First-principles data

Crystal  Symmetry  Method  Result
C13H10BrNO2  P-1  r2SCAN+rVV10  number of 2p electrons per carbon atom in filled states 2.7; VBM-referenced center of mass of the occupied C 2p partial DOS -5.53 eV; number of 1s electrons per hydrogen atom in filled states 0.6; VBM-referenced center of mass of the occupied H 1s partial DOS -6.77 eV; number of 2p electrons per oxygen atom in filled states 4.5; VBM-referenced center of mass of the occupied O 2p partial DOS -5.23 eV
RbBaFe2Cl8  C2/m  r2SCAN+U+rVV10  number of 4p electrons per rubidium atom in filled states 6.0; mean energy of the filled rubidium 4p states measured from the Fermi level -10.11 eV; number of 5p electrons per barium atom in filled states 6.0; mean energy of the filled barium 5p states measured from the Fermi level -12.70 eV; number of 3d electrons per iron atom in filled states 6.0; mean energy of the filled iron 3d states measured from the Fermi level -5.62 eV
Sc2Fe5ZnB2  P4/mbm  r2SCAN  number of 3d electrons per scandium atom in filled states 2.0; mean energy of the filled scandium 3d states measured from the Fermi level -2.23 eV; number of 3d electrons per iron atom in filled states 6.8; mean energy of the filled iron 3d states measured from the Fermi level -2.53 eV; number of 3d electrons per zinc atom in filled states 9.9; mean energy of the filled zinc 3d states measured from the Fermi level -7.26 eV
BaSr3Ni  I4mm  r2SCAN+rVV10  number of 5p electrons per barium atom in filled states 6.0; mean energy of the filled barium 5p states measured from the Fermi level -14.34 eV; number of 3d electrons per nickel atom in filled states 9.2; mean energy of the filled nickel 3d states measured from the Fermi level -1.44 eV
Ag15Nb2V3S20  P-42m  r2SCAN+rVV10  number of 4d electrons per silver atom in filled states 9.7; VBM-referenced center of mass of the occupied Ag 4d partial DOS -4.04 eV; number of 4d electrons per niobium atom in filled states 4.1; number of 3d electrons per vanadium atom in filled states 3.8; VBM-referenced center of mass of the occupied V 3d partial DOS -3.15 eV; number of 3p electrons per sulfur atom in filled states 4.7
LaYBi2  R-3m  r2SCAN+rVV10  number of 5d electrons per lanthanum atom in filled states 2.0; number of 4f electrons per lanthanum atom in filled states 0.2; mean energy of the filled lanthanum 4f states measured from the Fermi level -1.31 eV; number of 4d electrons per yttrium atom in filled states 1.9; number of 6s electrons per bismuth atom in filled states 1.6; mean energy of the filled bismuth 6s states measured from the Fermi level -10.50 eV
C26H18Br2Cl2CuN4O6S2  P-1  r2SCAN+rVV10  number of 2p electrons per carbon atom in filled states 2.7; VBM-referenced center of mass of the occupied C 2p partial DOS -5.41 eV; number of 2p electrons per oxygen atom in filled states 4.7; VBM-referenced center of mass of the occupied O 2p partial DOS -4.44 eV; number of 3p electrons per sulfur atom in filled states 1.5; VBM-referenced center of mass of the occupied S 3p partial DOS -7.96 eV
Zr3Co  Pnma  r2SCAN  number of 4d electrons per zirconium atom in filled states 3.1; mean energy of the filled zirconium 4d states measured from the Fermi level -1.73 eV; number of 3d electrons per cobalt atom in filled states 7.9; mean energy of the filled cobalt 3d states measured from the Fermi level -2.14 eV
ZrTe2At2  P-1  r2SCAN+rVV10  number of 4d electrons per zirconium atom in filled states 2.9; VBM-referenced center of mass of the occupied Zr 4d partial DOS -2.31 eV; number of 5s electrons per tellurium atom in filled states 1.9; VBM-referenced center of mass of the occupied Te 5s partial DOS -11.04 eV; number of 5p electrons per tellurium atom in filled states 4.1; VBM-referenced center of mass of the occupied Te 5p partial DOS -2.71 eV
ordered Ge0.5Si0.5As0.5P0.5  P3m1  r2SCAN+rVV10  number of 4p electrons per arsenic atom in filled states 3.4; VBM-referenced center of mass of the occupied As 4p partial DOS -3.54 eV; number of 3p electrons per phosphorus atom in filled states 3.6; VBM-referenced center of mass of the occupied P 3p partial DOS -4.21 eV
W3O8  Cmmm  r2SCAN+U  number of 5d electrons per tungsten atom in filled states 3.1; mean energy of the filled tungsten 5d states measured from the Fermi level -6.05 eV; number of 2p electrons per oxygen atom in filled states 4.9; mean energy of the filled oxygen 2p states measured from the Fermi level -5.28 eV
CsTiPSe5  P-1  r2SCAN+rVV10  number of 5p electrons per cesium atom in filled states 6.0; VBM-referenced center of mass of the occupied Cs 5p partial DOS -7.69 eV; number of 3d electrons per titanium atom in filled states 2.6; VBM-referenced center of mass of the occupied Ti 3d partial DOS -2.07 eV; number of 3p electrons per phosphorus atom in filled states 3.0; number of 4p electrons per selenium atom in filled states 4.5
Pd6AuZn2  P42/mnm  r2SCAN  number of 4d electrons per palladium atom in filled states 9.5; mean energy of the filled palladium 4d states measured from the Fermi level -2.47 eV; number of 5d electrons per gold atom in filled states 9.7; mean energy of the filled gold 5d states measured from the Fermi level -4.41 eV; number of 3d electrons per zinc atom in filled states 10; mean energy of the filled zinc 3d states measured from the Fermi level -7.02 eV
GdYW2Si2C  Cm  r2SCAN  number of 5d electrons per gadolinium atom in filled states 2.2; number of 4f electrons per gadolinium atom in filled states 7.0; mean energy of the filled gadolinium 4f states measured from the Fermi level -5.00 eV; number of 4d electrons per yttrium atom in filled states 2.1; mean energy of the filled yttrium 4d states measured from the Fermi level -2.72 eV; number of 5d electrons per tungsten atom in filled states 5.0
Cs3KMo2S8  P-3m1  r2SCAN+rVV10  number of 5p electrons per cesium atom in filled states 6.0; VBM-referenced center of mass of the occupied Cs 5p partial DOS -7.29 eV; number of 3p electrons per potassium atom in filled states 6.0; VBM-referenced center of mass of the occupied K 3p partial DOS -12.85 eV; number of 4d electrons per molybdenum atom in filled states 4.9; number of 3p electrons per sulfur atom in filled states 4.6
Nb6W5Fe  Immm  r2SCAN  number of 4d electrons per niobium atom in filled states 4.3; mean energy of the filled niobium 4d states measured from the Fermi level -2.25 eV; number of 5d electrons per tungsten atom in filled states 5.0; mean energy of the filled tungsten 5d states measured from the Fermi level -2.11 eV; number of 3d electrons per iron atom in filled states 6.7; mean energy of the filled iron 3d states measured from the Fermi level -2.14 eV
YInTeO6  P312  r2SCAN  number of 4d electrons per yttrium atom in filled states 1.0; VBM-referenced center of mass of the occupied Y 4d partial DOS -2.63 eV; number of 5s electrons per indium atom in filled states 0.5; VBM-referenced center of mass of the occupied In 5s partial DOS -4.66 eV; number of 5p electrons per indium atom in filled states 0.7; VBM-referenced center of mass of the occupied In 5p partial DOS -2.98 eV
Li5SbO4  P21/m  r2SCAN  number of 5s electrons per antimony atom in filled states 1.3; VBM-referenced center of mass of the occupied Sb 5s partial DOS -6.88 eV; number of 5p electrons per antimony atom in filled states 1.8; VBM-referenced center of mass of the occupied Sb 5p partial DOS -3.84 eV; number of 2p electrons per oxygen atom in filled states 5.3; VBM-referenced center of mass of the occupied O 2p partial DOS -2.51 eV
Na3NiSiO4(CO3)  P21/m  r2SCAN+U  number of 3d electrons per nickel atom in filled states 8.0; VBM-referenced center of mass of the occupied Ni 3d partial DOS -3.24 eV; number of 3p electrons per silicon atom in filled states 0.9; VBM-referenced center of mass of the occupied Si 3p partial DOS -3.79 eV; number of 2p electrons per carbon atom in filled states 1.4; VBM-referenced center of mass of the occupied C 2p partial DOS -6.50 eV
PbMgHgF6  P-31c  r2SCAN  number of 6s electrons per lead atom in filled states 1.9; VBM-referenced center of mass of the occupied Pb 6s partial DOS -4.37 eV; number of 6p electrons per lead atom in filled states 0.6; VBM-referenced center of mass of the occupied Pb 6p partial DOS -3.39 eV; number of 5d electrons per mercury atom in filled states 9.9; VBM-referenced center of mass of the occupied Hg 5d partial DOS -4.18 eV
Hf2MoGa  P4/mmm  r2SCAN  number of 4p electrons per gallium atom in filled states 2.4; mean energy of the filled gallium 4p states measured from the Fermi level -2.54 eV
Pd3AgAu12  P4/mmm  r2SCAN  number of 4d electrons per palladium atom in filled states 9.5; mean energy of the filled palladium 4d states measured from the Fermi level -2.03 eV; number of 4d electrons per silver atom in filled states 9.9; mean energy of the filled silver 4d states measured from the Fermi level -4.52 eV; number of 5d electrons per gold atom in filled states 9.8; mean energy of the filled gold 5d states measured from the Fermi level -4.13 eV
NiRu3As6P2  P2/m  r2SCAN  number of 3d electrons per nickel atom in filled states 8.8; mean energy of the filled nickel 3d states measured from the Fermi level -3.10 eV; number of 4d electrons per ruthenium atom in filled states 7.3; mean energy of the filled ruthenium 4d states measured from the Fermi level -3.27 eV; number of 4s electrons per arsenic atom in filled states 1.7; mean energy of the filled arsenic 4s states measured from the Fermi level -11.72 eV
ordered Ta0.5Nb0.5O2  P2/c  r2SCAN  number of 5d electrons per tantalum atom in filled states 2.4; mean energy of the filled tantalum 5d states measured from the Fermi level -7.14 eV; number of 4d electrons per niobium atom in filled states 3.2; mean energy of the filled niobium 4d states measured from the Fermi level -3.66 eV; number of 2p electrons per oxygen atom in filled states 4.9; mean energy of the filled oxygen 2p states measured from the Fermi level -6.02 eV